Simulation summary

## a-O66.67Ti33.33, interstitial O, site-averaged
HSE06 results
remark: this method failed its lab check; a learned potential made the glass
trap level E_t − E_v (+/0): 1.77 eV
trap depth E_c − E_t (+/0): 2.47 eV
trap level E_t − E_v (0/-): 2.74 eV
trap depth E_c − E_t (0/-): 1.50 eV
trap level E_t − E_v (-/2-): 1.69 eV
trap depth E_c − E_t (-/2-): 2.55 eV

## (01-1)-oriented WCu2O4 surface (P-1, triclinic), outermost layer a half layer of Cu, subsurface O, from the bulk band edges
HSE06 results
E_vac − E_CBM: 3.95 eV

## Ge4SSe2Te (P4/mmm, tetragonal)
PBEsol results
B_0: 64 GPa

## Zn3K2O4 (C2/c, monoclinic)
r2SCAN results
V_zz(K): -2.82 ×10²¹ V/m²
potassium electric field gradient (EFG) asymmetry parameter: 0.71
abs(C_Q) for K: 4.11 MHz
highest nuclear quadrupole resonance frequency of potassium: 2.22 MHz

## NiMg11Y (C2/m, monoclinic)
r2SCAN results
theoretical density: 2.44 g/cc
energy relative to the most stable decomposition products: 35 meV per atom
cohesive energy: 2.16 eV atom⁻¹
DOS(E_F): 0.53 per eV per atom

## ZrIrPtCu (Pmmm)
r2SCAN results
formation energy from the elements: -0.75 eV atom⁻¹

## WSeS (P-3m1, trigonal), T/K = 300
r²SCAN+rVV10 results
median speed of heat-carrying phonons along the highest-κ direction: 2.3 km s⁻¹
median relaxation time of heat-carrying phonons along the highest-κ direction: 68 ps

## Al2Pt2CoCrTi2 (Pmmm, orthorhombic), ε_[100] = +1.5%, uniaxial
PBEsol results
cell length a: 4.218 Å
lattice parameter b: 4.271 Å
lattice parameter c: 6.053 Å
theoretical density: 9.909 g/cc
mean nearest-neighbour distance: 2.587 Å
shortest center-to-vertex distance in the Al coordination polyhedron: 2.582 Å

## TiAl2MgO6 (R3, rhombohedral), ε_[0001] = -2.4%, uniaxial
PBEsol results
lowest zone-centre optic mode frequency (negative when imaginary): 250.1 cm^-1

## Sc6Te2S (C2/m, monoclinic)
PET-OMat-S (machine-learned potential) results
volume per atom: 22.3 Å^3/atom

## PbAl(OH)2F3 (P-1)
r²SCAN+rVV10 results
V_zz(Pb): -18.7 ×10²¹ V/m²
lead electric field gradient (EFG) asymmetry parameter: 0.78
V_zz(Al): 0.28 ×10²¹ V/m²
aluminum electric field gradient (EFG) asymmetry parameter: 0.92
abs(C_Q) for Al: 0.993 MHz
highest nuclear quadrupole resonance frequency of aluminum: 0.266 MHz

## Y4OsCl4 (C2/c)
r²SCAN+rVV10 shifted to the HSE06 gap results
calculated E_onset − E_g: 0.23 eV
direct optical absorption onset E_onset at 10 μm⁻¹: 1.87 eV
direct absorption coefficient at 589 nm: 16 per μm
theoretical maximum power conversion efficiency of a 0.5 μm thick solar cell from direct absorption: 27.2 %

## Nb2ScYGe2 (P4mm, tetragonal)
r2SCAN results
formation energy from the elements: -0.73 eV atom⁻¹

## C15b Ni4MgGd
r2SCAN results
reflectance at 450 nm: 49 %
reflectance at 550 nm: 55 %
reflectance at 633 nm: 64 %
reflectance at 650 nm: 66 %

## AgPt2Ge4 (C2/m, monoclinic)
r2SCAN results
N(E_F) with SOC: 0.33 per eV per atom

## CdFe2AsO4 (C2/c)
r²SCAN+U results
hole mass 3° off the c-axis: 0.070 m0
m*_h,b: 2.3 m0
hole effective mass m_h* at 3° from the (100) normal: 5.3 m0

## MoO3-II, Au atom occupying a Mo lattice site, substituted fraction x = 1/8
LDA results
M_tot per cell: 0.999 μ_B
maximum local spin moment: 0.668 μ_B

## In2Ca2S5 (P-3m1, trigonal)
r²SCAN+rVV10 shifted to the HSE06 gap results
calculated E_onset − E_g: 0.58 eV
direct optical absorption onset E_onset at 10 μm⁻¹: 3.77 eV
direct absorption coefficient at 589 nm: 0.41 per μm
theoretical maximum power conversion efficiency of a 0.5 μm thick solar cell from direct absorption: 16.4 %

## interface of Ga0.6875Al0.3125N with In0.125Al0.625Ga0.25N, strained to GaN (0001)
HSE06 + SOC results
conduction band step from Ga0.6875Al0.3125N to In0.125Al0.625Ga0.25N: -0.016 eV
calculated energy gap of Ga0.6875Al0.3125N: 3.795 eV
calculated energy gap of In0.125Al0.625Ga0.25N: 3.817 eV

## NpZn2KCl8 (R-3, rhombohedral)
r²SCAN+U results
μ_0M_s: 0.14 T

## In2PtLa5 (Pbam, orthorhombic)
r2SCAN results
remark: metallic, and in good metals electrons carry most of the heat
B/G ratio: 3.00
longitudinal sound velocity v_L: 2.97 km s⁻¹
v_t: 1.43 km s⁻¹
Debye velocity: 1.60 km s⁻¹
θ_Debye: 149 K
minimum lattice thermal conductivity: 0.32 W/(m K)

## Mo2AgEuO8 (I-4, tetragonal)
r2SCAN results
occupation n_4d per Ag atom: 9.8
silver 4d band centre (filled states only, valence band top at zero): -0.91 eV
occupation n_5d per Eu atom: 1.0
europium 5d band centre (filled states only, valence band top at zero): -3.93 eV
occupation n_4f per Eu atom: 6.2
europium 4f band centre (filled states only, valence band top at zero): -1.17 eV

## ordered Mg0.75Cd0.25S (P-43m, cubic), p-type conduction
r²SCAN + SOC results
thermoelectric power at 600 K and a carrier density of 1e+18 cm⁻³: 781 μV K⁻¹
thermoelectric power at 600 K and a carrier density of 1e+19 cm⁻³: 582 μV K⁻¹
thermoelectric power at 600 K and a carrier density of 1e+20 cm⁻³: 385 μV K⁻¹
thermoelectric power at 600 K and a carrier density of 1e+21 cm⁻³: 198 μV K⁻¹

## TiGeSe4 (Cmc21, orthorhombic)
r²SCAN + SOC results
spin-orbit-induced spin splitting in the valence band: 7 meV
α (VB spin splitting): 0.15 eV Å
conduction-band spin splitting Δ_c: 0.00 meV

## LiHfRh4Ga2 (P4/mmm), neutral Ga vacancy, Ga-rich
r2SCAN results
E_form: 3.93 eV

## HfBi2MgO6 (R3, rhombohedral), [11-20]–[0001] shear strain: +4.5%
PBEsol results
lowest zone-centre optic mode frequency (negative when imaginary): 71.70 cm^-1

## UAc3K3S8 (R-3m, rhombohedral)
r²SCAN+rVV10 results
magnetization M: 0.00 μB/atom

## CoW2B2 (Immm, orthorhombic)
r2SCAN results
imaginary part of the dielectric constant due to interband transitions at 3 eV: 17
imaginary part of the dielectric constant due to interband transitions at 5 eV: 14

## Ag3NSeO3 (R3c, rhombohedral)
HSE06 results
calculated E_g^dir: 2.23 eV
calculated band gap including spin-orbit coupling: 2.03 eV
theoretical density: 6.14 g/cc
energy relative to the most stable decomposition products: 334 meV per atom

## a-(SiO2)0.92(ZrO2)0.08
r²SCAN+rVV10 results
remark: a learned potential made the glass
density (d): 2.435 g/cc
modulus of elasticity: 65.605 GPa
cation coordination number (mean): 4.070
mean nearest-neighbour bond distance: 1.655 Å
energy of formation: -3.012 eV atom⁻¹

## (001)-oriented Tb2Ba3O5Cl2 surface (I4/mmm, tetragonal), outermost layer Cl, subsurface Ba, from the bulk band edges
r2SCAN results
remark: 4f levels left out
valence band maximum below the vacuum level: 5.72 eV

## (110)-oriented CrMnBi2O6 surface (P1, triclinic), outermost layer O, subsurface O, O and 2 Bi, from the bulk band edges
r²SCAN+U results
E_vac − E_CBM: 3.76 eV